Computed values

| Compound | Space group | Case | Theory | Result |
|---|---|---|---|---|
| ScCu$_2$Al | Fm-3m, #225 | (110) surface, 8.7 Å film | LDA (VWN) | computed band gap 0.00 eV |
| Ru$_2$Ni | I4/mmm, #139 | - | MACE-MPA-0 (machine-learned potential) | lowest optical phonon at the zone centre (negative if imaginary) 148.6 cm⁻¹ |